HSE06 + spin-orbit coupling gives the junction between Mg0.1875Cd0.0625Zn0.75O and zinc oxide, pseudomorphic on GaN(0001) a CBO (ZnO − Mg0.1875Cd0.0625Zn0.75O) of -0.062 eV, a computed Eg(Mg0.1875Cd0.0625Zn0.75O) of 2.688 eV and a computed Eg(ZnO) of 2.459 eV.

a dielectric-dependent hybrid + spin-orbit coupling gives the junction between sodium tantalate and Pb0.5Ba0.5TiO3, pseudomorphic on NaTaO3(001) (remark: this method failed a lab check: barrier for electrons) a CBO (Pb0.5Ba0.5TiO3 − NaTaO3) of -0.600 eV.

HSE06 + spin-orbit coupling predicts that the junction between Cd0.375Zn0.625Se and Cd0.1875Mg0.8125S0.875Se0.125, pseudomorphic on ZnSe(001) has a CBO (Cd0.1875Mg0.8125S0.875Se0.125 − Cd0.375Zn0.625Se) of 0.536 eV, a VBO (Cd0.375Zn0.625Se − Cd0.1875Mg0.8125S0.875Se0.125) of 1.336 eV, a computed Eg(Zn0.625Cd0.375Se) of 1.820 eV and a computed Eg(Cd0.1875Mg0.8125S0.875Se0.125) of 3.692 eV.

HSE06 + spin-orbit coupling gives the junction between GaSb0.8125As0.1875 and GaSb0.3125As0.6875, pseudomorphic on InP(001) a CBO (GaSb0.3125As0.6875 − GaSb0.8125As0.1875) of -0.339 eV, a VBO (GaSb0.8125As0.1875 − GaSb0.3125As0.6875) of 0.337 eV, a computed Eg(GaAs0.1875Sb0.8125) of 0.630 eV and a computed Eg(GaAs0.6875Sb0.3125) of 0.628 eV.

HSE06 + spin-orbit coupling predicts that the junction between germanium and Ge0.46875Si0.53125, pseudomorphic on Si0.125Ge0.875(110) has a CBO (Ge0.46875Si0.53125 − Ge) of -0.143 eV, a VBO (Ge − Ge0.46875Si0.53125) of 0.389 eV, a computed Eg(Ge) of 0.676 eV and a computed Eg(Si0.53125Ge0.46875) of 0.922 eV.

HSE06 + spin-orbit coupling predicts that GaAs/AlAs0.75Sb0.25 on GaAs(110) has a CBO (AlAs0.75Sb0.25 − GaAs) of -0.095 eV, a VBO (GaAs − AlAs0.75Sb0.25) of 0.054 eV, a computed Eg(GaAs) of 1.304 eV and a computed Eg(AlAs0.75Sb0.25) of 1.263 eV.

HSE06 + spin-orbit coupling predicts that the junction between gallium arsenide and In0.25Ga0.75As0.3125P0.6875, pseudomorphic on GaAs(001) has a CBO (In0.25Ga0.75As0.3125P0.6875 − GaAs) of 0.152 eV, a VBO (GaAs − In0.25Ga0.75As0.3125P0.6875) of 0.252 eV, a computed Eg(GaAs) of 1.30 eV and a computed Eg(In0.25Ga0.75As0.3125P0.6875) of 1.71 eV.

a dielectric-dependent hybrid + spin-orbit coupling gives LaAlO3/YAlO3 on LaAlO3(001) (remark: this method failed a lab check: barrier for electrons) a CBO (YAlO3 − LaAlO3) of 1.946 eV.

a dielectric-dependent hybrid + spin-orbit coupling predicts that LaAl0.75Sc0.25O3/AgTa0.5Nb0.5O3 on LaAl0.75Sc0.25O3(001) (remark: this method failed a lab check: barrier for electrons) has a CBO (AgTa0.5Nb0.5O3 − LaAl0.75Sc0.25O3) of -2.520 eV.

HSE06 + spin-orbit coupling predicts that InAs0.375P0.625/In0.875Al0.0625Ga0.0625P on InP(001) has a CBO (In0.875Al0.0625Ga0.0625P − InAs0.375P0.625) of 0.259 eV, a VBO (InAs0.375P0.625 − In0.875Al0.0625Ga0.0625P) of 0.241 eV, a computed Eg(InAs0.375P0.625) of 0.956 eV and a computed Eg(In0.875Al0.0625Ga0.0625P) of 1.456 eV.

HSE06 + spin-orbit coupling gives the junction between MgSe0.375S0.625 and CdSe0.0625S0.9375, pseudomorphic on InP(110) a CBO (CdSe0.0625S0.9375 − MgSe0.375S0.625) of -1.218 eV, a computed Eg(MgS0.625Se0.375) of 3.582 eV and a computed Eg(CdS0.9375Se0.0625) of 2.028 eV.

HSE06 + spin-orbit coupling gives Zn0.75Mg0.25S0.625Se0.375/Zn0.875Mg0.125Se on GaAs(001) a CBO (Zn0.875Mg0.125Se − Zn0.75Mg0.25S0.625Se0.375) of -0.137 eV, a VBO (Zn0.75Mg0.25S0.625Se0.375 − Zn0.875Mg0.125Se) of -0.389 eV, a computed Eg(Zn0.75Mg0.25S0.625Se0.375) of 2.94 eV and a computed Eg(Zn0.875Mg0.125Se) of 2.42 eV.